DFT results

crystal & space group & theory & result \\
\hline
orthorhombic AgBaBi₃ & Pmn2₁ & r2SCAN+rVV10 & ρλ along the worst axis 35.8 ×10⁻¹⁶ Ω m² \\
orthorhombic Au₅Zn₂ & Ibam & DFT (r2SCAN) & ρλ along the worst axis 17.4 ×10⁻¹⁶ Ω m² \\
Ba2MgAu6Al & R-3m & DFT (r2SCAN) & ρλ along the worst axis 53.3 ×10⁻¹⁶ Ω m² \\
monoclinic Ba₆Br₂SSe₃ & C2/m & r2SCAN+rVV10 & ρλ along the worst axis 36.7 ×10⁻¹⁶ Ω m² \\
tetragonal Co₂NiPt₉ & P4/mmm & DFT (r2SCAN) & ρλ along the worst axis 8.63 ×10⁻¹⁶ Ω m²; spin polarization P of the electric current 22 % \\
trigonal P₂SSc₃ & P3̄m1 & DFT (r2SCAN) & ρλ along the worst axis 31.6 ×10⁻¹⁶ Ω m² \\
rhombohedral B₆Co₁₂Gd & R3̄m & DFT (r2SCAN) & ρλ along the worst axis 17.1 ×10⁻¹⁶ Ω m²; spin polarization P of the electric current 51 % \\
hexagonal niobium arsenide & P6₃/mmc & DFT (r2SCAN) & ρλ along the worst axis 22.2 ×10⁻¹⁶ Ω m² \\
hexagonal Au₆Si₃Sr₂ & P6̄2m & DFT (r2SCAN) & ρλ along the worst axis 23.9 ×10⁻¹⁶ Ω m² \\
tetragonal Ir₂RhY₃ & P4/mmm & DFT (r2SCAN) & ρλ along the worst axis 23.9 ×10⁻¹⁶ Ω m²; spin polarization P of the electric current 9 % \\
rhombohedral LaRh₄Se₈ & R3̄m & DFT (r2SCAN) & ρλ along the worst axis 67.3 ×10⁻¹⁶ Ω m² \\
monoclinic FeS₈Ti₄ & C2/m & DFT (r2SCAN) & ρλ along the worst axis 49.1 ×10⁻¹⁶ Ω m²; spin polarization P of the electric current -28 % \\
LaMg2Cu2 & C2/m & DFT (r2SCAN) & ρλ along the worst axis 22.9 ×10⁻¹⁶ Ω m² \\
orthorhombic Au₂LaSb & Pmmn & DFT (r2SCAN) & ρλ along the worst axis 34.0 ×10⁻¹⁶ Ω m² \\
hexagonal AlLaY & P6̄m2 & DFT (r2SCAN) & ρλ along the worst axis 38.9 ×10⁻¹⁶ Ω m² \\
orthorhombic AgMg₃Pt & Cmcm & DFT (r2SCAN) & ρλ along the worst axis 14.8 ×10⁻¹⁶ Ω m² \\
CaMg4Zn2 & P42/mnm & DFT (r2SCAN) & ρλ along the worst axis 14.9 ×10⁻¹⁶ Ω m² \\
Zr9Ni2P4 & P4/mbm & DFT (r2SCAN) & ρλ along the worst axis 29.2 ×10⁻¹⁶ Ω m² \\
V4FePt5 & P4/mmm & DFT (r2SCAN) & ρλ along the worst axis 34.6 ×10⁻¹⁶ Ω m² \\
La2Au3Ga5 & Ibam & DFT (r2SCAN) & ρλ along the worst axis 22.6 ×10⁻¹⁶ Ω m² \\
tetragonal Au₂SnY₂ & P4₂/mnm & DFT (r2SCAN) & ρλ along the worst axis 40.1 ×10⁻¹⁶ Ω m² \\
orthorhombic Hf₆NbZr & Amm2 & DFT (r2SCAN) & ρλ along the worst axis 26.1 ×10⁻¹⁶ Ω m² \\
hexagonal CuLaP & P6̄m2 & DFT (r2SCAN) & ρλ along the worst axis 23.9 ×10⁻¹⁶ Ω m²; spin polarization P of the electric current 30 % \\
orthorhombic ordered In₀.₁₂₅Ga₀.₇₅Al₀.₁₂₅ & Amm2 & DFT (r2SCAN) & ρλ along the worst axis 8.44 ×10⁻¹⁶ Ω m² \\
Zr2PdGa & P4/mmm & DFT (r2SCAN) & ρλ along the worst axis 14.3 ×10⁻¹⁶ Ω m² \\
monoclinic MoRh₃V & C2/c & DFT (r2SCAN) & ρλ along the worst axis 13.1 ×10⁻¹⁶ Ω m² \\
ScTaB3 & Cmcm & DFT (r2SCAN) & ρλ along the worst axis 19.7 ×10⁻¹⁶ Ω m² \\
hexagonal Co₂GaSr & P6₃/mmc & DFT (r2SCAN) & ρλ along the worst axis 346 ×10⁻¹⁶ Ω m² \\
triclinic Cu₇PtZn₄ & P1̄ & DFT (r2SCAN) & ρλ along the worst axis 10.1 ×10⁻¹⁶ Ω m² \\
tetragonal NiPt₃Rh₄ & I4/mmm & DFT (r2SCAN) & ρλ along the worst axis 6.44 ×10⁻¹⁶ Ω m²; spin polarization P of the electric current -27 % \\
hexagonal BiLaPd & P6₃mc & r2SCAN+rVV10 & ρλ along the worst axis 262 ×10⁻¹⁶ Ω m² \\
orthorhombic BaBi₂F₁₁ & Ibam & DFT (r2SCAN) & ρλ along the worst axis 322 ×10⁻¹⁶ Ω m² \\